First-principles data

[r2SCAN+rVV10] amorphous Ge11Sb10Te79 (remark: a learned potential made the glass): vibrational entropy S_vib at 300 K = 6.07 k_B per atom, zero-point energy = 17.6 meV/atom
[DFT-r2SCAN] amorphous W76Mo24 (remark: a learned potential made the glass; some cells are partly ordered): vibrational entropy S_vib at 300 K = 4.44 k_B per atom, zero-point energy = 26.8 meV/atom
[r2SCAN+rVV10] amorphous 83.7SnO2–13.4In2O3–2.9Ga2O3 (mol%) (remark: a learned potential made the glass): vibrational entropy S_vib at 300 K = 2.42 k_B per atom, zero-point energy = 67.4 meV/atom
[r2SCAN+rVV10] amorphous Ge22Se66S7Te5 (remark: a learned potential made the glass): vibrational entropy S_vib at 300 K = 4.87 k_B per atom, zero-point energy = 28.6 meV/atom
[r2SCAN+rVV10] amorphous Si82B18 oxynitride with 82% N (remark: a learned potential made the glass): vibrational entropy S_vib at 300 K = 1.164 k_B per atom, zero-point energy = 116 meV/atom
[r2SCAN+rVV10] amorphous Si0.68Al0.32O0.754N0.724 (remark: a learned potential made the glass): vibrational entropy S_vib at 300 K = 1.41 k_B per atom, zero-point energy = 104 meV/atom
[r2SCAN+rVV10] amorphous As35Ge23Ag5Se37 (remark: a learned potential made the glass): vibrational entropy S_vib at 300 K = 4.81 k_B per atom, zero-point energy = 26.9 meV/atom
[r2SCAN+rVV10] amorphous In17Te75Se8 (remark: a learned potential made the glass): vibrational entropy S_vib at 300 K = 6.00 k_B per atom, zero-point energy = 17.5 meV/atom